Simulation summary

formula; symmetry; system; theory; remark; E_f [eV atom⁻¹]
hexagonal FeGe; P6/mmm; -; rev-vdW-DF2; -; -0.12
NbZrC2; P-3m1; -; r2SCAN meta-GGA; -; -0.82
MoF6·H2O; C2; -; r2SCAN+rVV10; -; -2.19
RhIrMnV; Pmmm; -; N12; doubtful: it includes the strain energy of another functional's geometry; -0.34
GaAlCu2O4; P-6m2; 2/2 SL; MACE-MPA-0 (machine-learned potential); -; -1.83
BaIn2P2; R-3m; -; r2SCAN+rVV10; -; -0.76
OsCsH2Br8; P-1; -; r2SCAN+rVV10; -; -0.56
AlInLi2S4; I-4; -; DFT (PBEsol); -; -1.12
RhCo5Ir3; Imm2; -; MACE-MPA-0 (machine-learned potential); -; 0.05
monoclinic Nb6C5; C2/m; -; HSE06 hybrid DFT; -; -0.78
BaGeF6; R-3m; -; r2SCAN meta-GGA; -; -3.31
Zn3SSeTe; Imm2; -; rVV10; doubtful: it includes the strain energy of another functional's geometry; -0.63
Ga2ZnCu3Ni8Ge5; P1; -; r2SCAN meta-GGA; -; -0.22
CuLiS; Pnma; -; r2SCAN meta-GGA; doubtful: it includes the strain energy of another functional's geometry; -0.81
RuNbP; F-43m; -; DFT-LDA; -; -0.62
SrNi2Si; P63/mmc; -; r2SCAN meta-GGA; -; -0.49